{"formula": "CuSm2RbS4", "sg": "#63", "xc": "DFT-r2SCAN", "single-axis rms displacement u_rms (Rb, 298 K) [Å]": 0.123, "single-axis rms displacement u_rms (Sm, 298 K) [Å]": 0.086, "single-axis rms displacement u_rms (Cu, 298 K) [Å]": 0.115, "single-axis rms displacement u_rms (S, 298 K) [Å]": 0.093}
{"formula": "Li4Ca4Si2S5", "sg": "P-3m1", "case": "(01-12) surface", "xc": "DFT-r2SCAN", "remark": "may be polar", "surface energy σ [J/m^2]": 0.71}
{"formula": "Sr2Pd6Ge", "sg": "C2/m", "xc": "DFT-r2SCAN", "strontium electric field gradient (Vzz) [×10²¹ V/m²]": 1.30, "electric field gradient asymmetry η at the strontium nucleus": 0.14, "modulus of the strontium nuclear quadrupole coupling e²Qq/h [MHz]": 9.60, "highest Sr NQR frequency [MHz]": 1.60, "germanium electric field gradient (Vzz) [×10²¹ V/m²]": -8.54, "electric field gradient asymmetry η at the germanium nucleus": 0.21}
{"formula": "GaFe3Hf3Ge2", "sg": "#189", "case": "double counting: fixed, bands: pbesol, kelvin: 600", "xc": "PBEsol+DMFT at 600 K with a fixed double counting, paramagnetic", "paramagnetic DMFT band gap [eV]": 0.0, "DMFT mass enhancement 1/Z": 2.60, "Sommerfeld constant per formula unit calculated within DMFT [mJ/(mol K²)]": 31.9, "maximum persistent local magnetic moment along one axis in the paramagnetic state (DMFT) [μB]": 0.96, "largest equal-time local moment ⟨m_z²⟩^(1/2) from dynamical mean-field theory (DMFT) [μB]": 1.99}
{"formula": "Ba2AuCu", "sg": "R3m", "case": "(11-20) surface, 11.4 Å film", "xc": "r2SCAN+D4", "surface energy σ [J/m^2]": 0.58}
{"formula": "BiTl2SbS4", "sg": "#74", "xc": "r2SCAN+rVV10", "optical absorption per unit volume of a small spherical particle in water between 400 and 700 nm [μm²/μm³]": 5.9, "optical absorption per unit volume of a small spherical particle in water between 700 and 1350 nm [μm²/μm³]": 1.6}
{"formula": "CaSr2As2", "sg": "#72", "case": "T = 600 K", "xc": "r2SCAN+rVV10", "lattice heat conductivity [W/(m·K)]": 0.85, "lattice thermal conductivity κ_pure of isotopically pure material [W/(m·K)]": 0.85, "lattice thermal conductivity at a grain size of 100 nm [W/(m·K)]": 0.76, "thermal diffusivity due to phonons [mm²/s]": 0.66, "ρc_v [MJ/(m³ K)]": 1.29, "heat-capacity-weighted anharmonic phonon linewidth as a percentage of frequency": 6.9}
{"formula": "Al6HgAg6O13", "sg": "#148", "xc": "DFT-HSE06", "theoretical band gap [eV]": 2.31}
{"formula": "Ta2Ca4O9", "sg": "#14", "case": "F_O defect, at (0.2, 0.7, 0.63), Wyckoff 4e, for the growth condition that minimizes the defect's E_f", "xc": "r2SCAN with HSE06 band edges", "remark": "further charges may be stable", "energy of formation for net charge +1 with the electron chemical potential at the VBM [eV]": -3.60, "energy of formation for net charge 0 with the electron chemical potential at the VBM [eV]": 1.23}
{"formula": "K3WOS4H", "sg": "#31", "xc": "r2SCAN+rVV10", "theoretical band gap [eV]": 2.57}
{"formula": "OsAlCoO6", "sg": "#163", "xc": "r2SCAN+U", "density of states at the Fermi energy [per eV per atom]": 0.057}
{"formula": "ordered Cd0.75Hg0.25S", "sg": "#65", "xc": "DFT-PBEsol", "wavenumber of the lowest-lying optical phonon at the Brillouin zone centre (negative if imaginary) [cm^-1]": -117.0}
{"formula": "Tl2ScPaTe4", "sg": "P2/m", "xc": "DFT-HSE06", "theoretical band gap [eV]": 0.00}
{"formula": "double perovskite NbDySr2O6", "case": "Li_Sr defect", "xc": "r2SCAN with HSE06 band edges", "emission bandwidth at 300 K for electron capture by a center of charge 0 [eV]": 0.72}
{"formula": "YbTcRhSi2", "sg": "I-4m2", "xc": "DFT-r2SCAN", "theoretical band gap with SOC [eV]": 0.00}
{"formula": "InBi3S6", "sg": "#36", "xc": "r2SCAN and r2SCAN+rVV10", "index of refraction for a-polarized light": 3.383, "refractive index nb (E ∥ b)": 3.294, "refractive index for polarisation parallel to the c-axis": 3.363}
{"formula": "KCdBiCl6", "sg": "P312", "case": "neutral F interstitial, 27-atom cell, from the pure elements", "xc": "DFT (LDA)", "remark": "doubtful: it includes the strain energy of another functional's geometry", "E_f [eV]": -1.04}
{"formula": "TiRhBi", "sg": "F-43m", "xc": "DFT-r2SCAN", "strongest infrared line wavenumber [cm^-1]": 208, "intensity of the strongest infrared line [km/mol]": 1364, "sum of infrared (IR) band intensities [km/mol]": 1407, "highest LO frequency of the IR-active modes [cm^-1]": 251}
{"formula": "YRh4In3", "sg": "P4/mmm", "xc": "DFT-r2SCAN", "imaginary part of the interband dielectric function at 0.5 eV": 55, "imaginary part of the interband dielectric function at 0.75 eV": 32, "imaginary part of the interband dielectric function at 1 eV": 24, "imaginary part of the interband dielectric function at 1.25 eV": 23, "imaginary part of the interband dielectric function at 1.5 eV": 23, "imaginary part of the interband dielectric function at 2 eV": 20}
{"formula": "Cd11FeAs24", "sg": "#21", "case": "(001) face", "xc": "r2SCAN+rVV10", "remark": "may be polar", "surface energy σ [J/m^2]": 0.71}
{"formula": "Rh2RuFe", "sg": "#123", "xc": "DFT-r2SCAN", "spectral extent of optical hyperbolicity [eV]": 0.00, "mean imaginary part of the interband dielectric function from 800 to 2500 nm": 97}
{"formula": "sodium tetrahydroxocuprate(II) (Na2Cu(OH)4)", "sg": "#33", "xc": "DFT-r2SCAN", "band gap pressure coefficient [meV/GPa]": -16.2, "theoretical band-gap deformation potential dE_g/d ln V [eV]": 0.65, "theoretical logarithmic volume derivative of the minimum direct bandgap [eV]": 1.71, "fractional change in magnetic moment per fractional change in volume": 0.06, "hydrostatic bulk modulus [GPa]": 40.1}
{"formula": "Au2AgNi", "sg": "#123", "xc": "DFT-r2SCAN", "Ni–Au nearest-neighbor distance [Å]": 2.63, "Ag–Au nearest-neighbor distance [Å]": 2.90}
{"formula": "V5Si3N", "sg": "#193", "xc": "DFT-r2SCAN", "real part of the dielectric function at 633 nm": 0.52, "imaginary part of the relative permittivity at 633 nm": 18}
{"formula": "dicobalt nitride (Co2N)", "sg": "#58", "case": "shear strain of +5.4% between the [001] and [100] directions", "xc": "DFT (LDA)", "electronic density of states near the Fermi level (within about 0.2 eV) [states/eV per atom]": 0.857, "energy relative to the unstrained structure [meV/atom]": 9.296, "τ [GPa]": 6.374}
{"formula": "Zn2AgNi2Ca", "sg": "#164", "xc": "SevenNet-l3i5 (machine-learned potential)", "modulus of rigidity (Hill average) [GPa]": 31.84, "isotropic Young's modulus in the Voigt–Reuss–Hill (VRH) scheme [GPa]": 82.99, "C11 [GPa]": 151.5, "C12 [GPa]": 73.99, "C13 [GPa]": 42.44, "C33 [GPa]": 72.57}
{"formula": "RhPt2Ge", "sg": "#69", "xc": "DFT-r2SCAN", "reflectance at 450 nm [%]": 59, "reflectance at 550 nm [%]": 58, "reflectance at 633 nm [%]": 59, "reflectance at 650 nm [%]": 59}
{"formula": "Sc7Si2Te2", "sg": "#44", "xc": "DFT-r2SCAN", "resistivity × MFP, worst axis [×10⁻¹⁶ Ω m²]": 77.3}
{"formula": "HfMnN2", "sg": "#156", "xc": "DFT-r2SCAN", "volume per atom [Å3/atom]": 12.3}
{"formula": "rutile TiO2", "sg": "P42/mnm", "case": "+5.4% shear strain between [110] and [001]", "xc": "LDA (VWN)", "theoretical band gap [eV]": 1.76, "experiment": "unstrained TiO2 (rutile, P42/mnm): band gap 3.0 eV (bulk)"}
{"formula": "ScNiON", "sg": "#123", "case": "T = 300 K", "xc": "DFT-r2SCAN", "lattice heat conductivity [W/(m·K)]": 23, "lattice thermal conductivity κ_pure of isotopically pure material [W/(m·K)]": 23, "lattice thermal conductivity at a grain size of 100 nm [W/(m·K)]": 9.8, "thermal diffusivity due to phonons [mm²/s]": 7.0, "ρc_v [MJ/(m³ K)]": 3.21, "heat-capacity-weighted anharmonic phonon linewidth as a percentage of frequency": 3.4}
{"formula": "barium magnesium carbonate (BaMg(CO3)2)", "sg": "#148", "xc": "DFT-HSE06", "theoretical band gap [eV]": 6.25}